First-principles data

We ran r2SCAN on Sc4NbRu5 (P4/mmm) and found that its calculated energy gap is 0.00 eV.
We ran HSE06 on Ba9Nb10O30 (P-1) and found that its calculated energy gap is 0.00 eV.
We ran r2SCAN on ScZr2NiCu2Ga3 (Amm2) and found that its calculated energy gap is 0.00 eV.
We ran an optimally tuned hybrid with spin-orbit coupling on MgMoN2 (P63/mmc) and found that its calculated energy gap is 1.14 eV.
When IrAsS (Pca21) is calculated with HSE06, the calculated energy gap is 2.24 eV.
We ran r²SCAN+D3(BJ) on Mg2Zn5Se2Te5 (R3m) and found that its calculated energy gap is 1.06 eV.
When Ba2CoNpO6 (Fm-3m) is calculated with HSE06, the calculated energy gap is 3.07 eV.
When CsK3Cl4 (Cmmm) (+3% biaxial strain in the (010) plane) is calculated with HSE06, the calculated energy gap is 6.05 eV.
We ran HSE06 on LiFeBr2I2 (C2) (+0.75% biaxial strain in the (001) plane) and found that its calculated energy gap is 2.65 eV.
We ran HSE06 on AuInSe2 (R-3m) and found that its calculated energy gap is 0.00 eV.
When H2InI2Br3 (P1) is calculated with GW (G0W0 from r²SCAN), the calculated energy gap is 4.80 eV.
When Ba2Sr6Mg (P-6m2) is calculated with r2SCAN, the calculated energy gap is 0.00 eV.
When BeCdGe2P4 (I-4) is calculated with DD-r²SCANH with spin-orbit coupling, the calculated energy gap is 1.71 eV.
When Nb6NiPt (Pm-3) is calculated with WC, the calculated energy gap is 0.00 eV.
When Ba3Si6O9N4 (P3) is calculated with HSE06, the calculated energy gap is 6.05 eV.
When a random solid solution of YTi0.375Al0.625O3 (Pnma) is calculated with HSE06, the calculated energy gap is 2.40 eV.
When Sr3SnAt2 (Immm) is calculated with HSE06, the calculated energy gap is 0.33 eV.
We ran r2SCAN on ScNiZn4 (Pmma) and found that its calculated energy gap is 0.00 eV.
When Mn3Ti5O16 (Cm) is calculated with HSE06, the calculated energy gap is 3.44 eV.
When BaLaMnSe3 (Cmcm) is calculated with HSE06, the calculated energy gap is 0.00 eV.
We ran HSE06 on niobium triiodide (C2/m) and found that its calculated energy gap is 1.10 eV.
When TiCl3 (R-3) (at 3 GPa) is calculated with r²SCAN+D3(BJ), the calculated energy gap is 0.00 eV.
We ran PBEsol on Ti3NbSi2 (Fmm2) (on the lattice of ZrTi3Si2) and found that its calculated energy gap is 0.00 eV.
We ran r²SCAN+rVV10 on LiSn2As3 (Cc) and found that its calculated energy gap is 0.61 eV.